Computed values

Calculations on Sc2HfN [Immm] with BEEF-vdW yield a formation energy of -0.87 eV per atom. Calculations on forsterite (magnesium orthosilicate) with LDA yield a formation energy of -3.16 eV per atom. In the lab, it shows a formation enthalpy of -2170.4 kJ/mol (forsterite, 298.15 K). Calculations on Na3Pd [Fm-3m] with r²SCAN yield a formation energy of 0.02 eV per atom. With r2SCAN+rVV10, we obtain for triclinic Li$_2$NpPuBr$_8$ [#2] a formation energy of -1.80 eV per atom. Calculations on tetragonal LaBi$_2$Al$_5$S$_{12}$ [#142] with r²SCAN yield a formation energy of -1.20 eV per atom. Calculations on monoclinic bismuth niobate [#13] with r2SCAN+rVV10 yield a formation energy of -2.35 eV per atom. Calculations on monoclinic V$_2$MoTe$_6$ [#12] with LDA (remark: doubtful: it includes the strain energy of another functional's geometry) yield a formation energy of -0.27 eV per atom. Calculations on rhombohedral TiV$_2$MoO$_6$ [#146] with r2SCAN+U yield a formation energy of -2.56 eV per atom. With r²SCAN, we obtain for a random alloy of Gd0.75La1.25Sn2O7 [Fd-3m] a formation energy of -2.81 eV per atom. Calculations on hexagonal ordered PbSe$_{0.8}$Te$_{0.2}$ [#194] with PBEsol yield a formation energy of -0.36 eV per atom. Calculations on tetragonal WRh$_2$Cu [#139] with r2SCAN+SOC yield a formation energy of -0.16 eV per atom. With HSE06, we obtain for monoclinic Hf$_6$N$_5$ [#12] (remark: doubtful: it includes the strain energy of another functional's geometry) a formation energy of -1.63 eV per atom. Calculations on tetragonal Ba$_2$CrNbSO$_5$ [#107] with LAK (remark: not the ground state; doubtful: it includes the strain energy of another functional's geometry) yield a formation energy of -2.72 eV per atom. Calculations on monoclinic Sn$_4$AtI$_7$ [#8] with r2SCAN+rVV10 yield a formation energy of -0.78 eV per atom. Calculations on hexagonal Ti$_6$MoSb$_2$ [#189] with r²SCAN yield a formation energy of -0.31 eV per atom. With HSE06, we obtain for tetragonal BaRuIrAs$_2$ [#119] a formation energy of -0.86 eV per atom. With PBEsol, we obtain for hexagonal ZrHfCrC [#187] a formation energy of -0.13 eV per atom. With PBEsol, we obtain for ZrNiAuSi2 [I-4m2] a formation energy of -0.61 eV per atom. With TM, we obtain for orthorhombic TiZn [#65] a formation energy of -0.22 eV per atom. With MS2, we obtain for hexagonal K$_3$SmGa$_3$B$_{12}$S$_{12}$I [#182] a formation energy of -0.88 eV per atom. Calculations on cubic ScPdAuZn [#216] with WC yield a formation energy of -0.71 eV per atom. Calculations on orthorhombic Cs$_2$MnZrS$_4$ [#70] with r2SCAN+rVV10 yield a formation energy of -1.54 eV per atom. With AM05, we obtain for cubic MnIr$_2$Ge [#225] (remark: doubtful: it includes the strain energy of another functional's geometry) a formation energy of -0.12 eV per atom. With HSE06, we obtain for hexagonal Ta$_6$GaSi [#187] (remark: doubtful: it includes the strain energy of another functional's geometry) a formation energy of -0.09 eV per atom. Calculations on cubic VRu$_3$ [#221] with MS-B86bl yield a formation energy of -0.10 eV per atom. Calculations on Hf2SiNi4Ge4 [Immm] with r²SCAN yield a formation energy of -0.35 eV per atom. With r2SCAN+rVV10, we obtain for TlSc4Se3 [P63/mmc] a formation energy of -1.47 eV per atom. With r2SCAN+rVV10, we obtain for CsPd2InGe [P4/nmm] (no spin) a formation energy of -0.40 eV per atom. With r²SCAN, we obtain for double perovskite Sr$_2$CaOsO$_6$ a formation energy of -2.51 eV per atom. Calculations on Ga2HfCl4F2 [C2/m] with r2SCAN+rVV10 yield a formation energy of -2.05 eV per atom. With SevenNet-l3i5 (machine-learned potential), we obtain for hexagonal ScTa$_3$Zr$_2$ [#189] a formation energy of 0.20 eV per atom. With r2SCAN+rVV10, we obtain for cubic FeZr$_6$Cl$_{15}$ [#229] a formation energy of -2.01 eV per atom.